TaGeSi (P4/nmm, tetragonal) by r²SCAN → free-carrier plasma energy without interband screening 4.21 eV, lowest unscreened intraband plasma energy over electric-field directions 3.01 eV, lowest plasmon energy 19.56 eV, solar absorptivity of the opaque material 52 %, luminous transmittance T_lum for a 10 nm thin film 27 %, hyperbolic bandwidth 0.00 eV
Sr2SnGeSe4 (P2/m, monoclinic) by r²SCAN+rVV10 shifted to the HSE06 gap → long-wavelength refractive index 2.96, optical dielectric constant 8.75, real part of the complex refractive index at 589 nm 3.43, long-wavelength Δn 0.118, birefringence Δn at 589 nm 0.233, energy at which direct absorption first reaches 1 per micrometre 2.04 eV
EuGe(BO3)2 (R-3, rhombohedral) by r²SCAN → NN B–O separation 1.38 Å, NN Ge–O separation 1.89 Å, NN Eu–O separation 2.53 Å
Sc2Pd4InSn (R-3m) by r²SCAN → E_form -0.89 eV per atom
P-43m Cu3NbS4(110) on P-4m2 Si3Ge(112) [diamond structure (110)] by r²SCAN+rVV10 → shortest film–substrate distance 2.29 Å
Ag2UV2Se6 (C2/m, monoclinic) by r²SCAN → net magnetization 0.27 T
Sc3Nb (Pmm2, orthorhombic) by r²SCAN → compression modulus 78 GPa
LiZrSe2 (P-3m1) by r²SCAN → zirconium 4d density of states at the Fermi energy per eV per zirconium atom 1.25, selenium 4p density of states at the Fermi energy per eV per selenium atom 0.12
LaBi2Cu2O4S2 (I4/mmm, tetragonal) by r²SCAN+rVV10 → electric field gradient V_zz at O 7.59 ×10²¹ V/m², EFG asymmetry parameter η at the O site 0.97, unsigned quadrupole coupling constant (QCC) of O 4.70 MHz, highest pure quadrupole resonance frequency of oxygen 1.25 MHz, electric field gradient V_zz at S -3.57 ×10²¹ V/m², EFG asymmetry parameter η at the S site 0.00
Os (0001) on top of CoSi2 (111) by r²SCAN+rVV10 → ideal work of separation (W_sep) 4.61 J/m2, shortest film–substrate distance 2.32 Å, ΔΦ (Os relative to CoSi2) 0.112 eV
VO(AsO4) (Pnma) by r²SCAN (remark: has imaginary modes) → optical dielectric constant 4.14, optical index n 2.04, Δn 0.185, sub-bandgap reflectance 0.116, electronic polarizability 11.1 Å³ per formula unit, largest ω_LO among the polar modes 1085 1/cm
CdIn2SnP4 (I-4) by r²SCAN → compression modulus 67 GPa
CrPd8 (I4/mmm, tetragonal), spins alternating (110) planes by HSE06 → computed energy gap 0.00 eV
La2MgRh3Ge4 (P-4m2, tetragonal) by r²SCAN → single-crystal elastic constant C11 170 GPa, single-crystal elastic constant C12 76.9 GPa, single-crystal elastic constant C13 95.1 GPa, single-crystal elastic constant C33 165 GPa, single-crystal elastic constant C44 54.9 GPa, single-crystal elastic constant C66 23.0 GPa
IrNi5 (Cmmm, orthorhombic) by SevenNet-l3i5 (machine-learned potential) → lowest zone-centre optic mode frequency (negative when imaginary) 130.7 1/cm
Na2CeMnCl8 (P2/m, monoclinic) by r²SCAN+U+rVV10 → Ce 5d orbital occupancy per atom 1.9, Ce 4f orbital occupancy per atom 1.0, centroid of the occupied Ce 4f PDOS (E_VBM = 0) -1.98 eV, Mn 3d orbital occupancy per atom 5.2, centroid of the occupied Mn 3d PDOS (E_VBM = 0) -2.93 eV, Cl 3p orbital occupancy per atom 5.5
alpha-Ba2ZrF8, (001) slab, terminated by 2 F over F, from the bulk band edges by HSE06 → surface ionization potential 10.10 eV
tungsten dichloride dioxide (Pmc2_1, orthorhombic), fluorine-for-oxygen substitution, site 2a at 0 0.49 0.48 by r²SCAN+rVV10 with HSE06 band edges (remark: further charges may be stable; Its formation energy is below zero at every Fermi level, so either the crystal takes up this defect in bulk, or a competing phase that would limit it isn't listed) → (+1/0) charge transition level above the VBM 2.25 eV, (+1/0) charge transition level below the CBM 0.95 eV
Ca3Pd3Ga8 (Immm, orthorhombic) by r²SCAN → single-crystal elastic constant C44 44.4 GPa, single-crystal elastic constant C55 57.3 GPa, single-crystal elastic constant C66 41.4 GPa
Sr3Ga2Si (Pnma) by r²SCAN → average Bader volume of Sr 23.4 Å^3, average Bader volume of Ga 40.8 Å^3, average Bader volume of Si 30.9 Å^3
amorphous Al59Si22B19 oxide by r²SCAN+rVV10 (remark: a learned potential made the glass) → volumetric mass density 2.797 g cm⁻³, Young's modulus 118.859 GPa, mean cation coordination number 4.242, average bond length 1.717 Å, ΔE_f -3.002 eV per atom
K2Ac2NpS6 (C2/m, monoclinic) by r²SCAN+rVV10 → electron effective mass m_e* along the b direction 4.9 m0, m_e* at 2° from a 7.6 m0
zincblende zinc selenide (F-43m, cubic) by r²SCAN+D3 → E_form -0.83 eV per atom [experiment: formation enthalpy -170.3 kJ/mol]
BaPdGe3 (I4mm) by r²SCAN → percent expansion of the a axis for 1% volume expansion 0.31, per cent change in c-axis length for a unit-cell volume change of 1 per cent 0.37